Task: estimate the r2SCAN with spin-orbit coupling in second variation result for CaCu5-type YCo5.
Answer: r2SCAN m_orb at the site with the largest local moment 0.104 μB